When LuPb2AsO6 [P4/mmm] is calculated with SevenNet-0 (machine-learned potential), the cell volume V (Z = 1) is 137.7 Å³ and the volume per atom is 13.77 Å³.
We ran r2SCAN+rVV10 on MgCd₂S₃ [Immm] and found that its cell volume V is 231.1 Å³ and its number of atoms in the cell is 12.
When chalcopyrite zinc silicon arsenide is calculated with PET-OMAD-S+D3(BJ) (machine-learned potential), the cell volume V is 331.7 Å³ and the number of formula units Z is 4.
We ran r2SCAN on Li₃Mg₂BiTe₂ [I4̄m2] and found that its cell volume V is 440.5 Å³ and its number of atoms in the cell is 16.
When rock salt indium monoselenide is calculated with PBEsol, the cell volume V is 195.9 Å³ and the number of formula units Z is 4.
We ran MACE-MPA-0+D3(BJ) (machine-learned potential) on scandium oxybromide [Imma] and found that its cell volume V (Z = 4) is 244.0 Å³.
When CoP [Pnma] is calculated with PET-OMat-S (machine-learned potential), the cell volume V (8 atoms) is 91.75 Å³.
We ran PBE on sodium lanthanum titanate [Imma] and found that its cell volume V (40 atoms) is 531.2 Å³.